r²SCAN+rVV10 shifted to the HSE06 gap predicts that the cesium potassium mercury bromide CsKHgBr4 (space group P21/m) has an onset of direct absorption at 1 per μm of 3.50 eV, a computed onset above band gap of 0.03 eV, an onset of direct absorption at 10 per μm of 3.95 eV, a direct absorption at 589 nm of 0.00 per μm and an efficiency of an ideal solar cell 0.5 μm thick by direct absorption of 1.2 %.

r²SCAN+rVV10 predicts that the cubic YZn(110)/tetragonal ScVO4(110) interface has a shortest distance across of 2.10 Å and an interface dipole of -1.31 eV.

r2SCAN predicts that the barium terbium palladium oxide BaTb2PdO5 (space group P4/mbm) (remark: 4f levels left out) has an energy above hull of 0.0 meV/atom and a density of 8.48 g/cm³.

r²SCAN with HSE06 band edges predicts that the In self-interstitial in barium indium oxide BaIn2O4 (space group P21/m) (remark: further charges may be stable) has a zero phonon line (hole capture at charge +1) of 1.95 eV, a relaxation energy (hole capture at charge +1) of 0.90 eV, a mean phonon energy (hole capture at charge +1) of 45 meV, a lower bound on the Huang Rhys factor (hole capture at charge +1) of 19.8, a classical barrier to nonradiative capture (hole capture at charge +1) of 0.31 eV and an emission peak if radiative (hole capture at charge +1) of 1.05 eV.

HSE06 gives a H dopant on an O site in non-crystalline TiO2 (remark: this method failed its lab check; a learned potential made the glass; the carrier often lies away from the defect) a standard deviation over sites of the transition level above valence band (0/-1) of 0.17 eV and a standard deviation over sites of the transition level above valence band (+1/-1) of 0.09 eV.

r²SCAN with HSE06 band edges gives an O-on-N antisite defect in Ag3NSeO3 (space group R3c) (in equilibrium with the phases into which the crystal would decompose) (remark: further charges may be stable; Its formation energy is below zero at every Fermi level, so either the crystal takes up this defect in bulk, or a competing phase that would limit it isn't listed) a formation energy with Fermi level at valence band top (charge +1) of -2.08 eV.

r2SCAN gives the La-Co-Rh-Pt compound La8CoRh2Pt (space group P2/m) a volume of 32.2 Å³/atom.

r2SCAN gives the mercury arsenide HgAs2 (space group I4122) a formation energy of 0.03 eV/atom.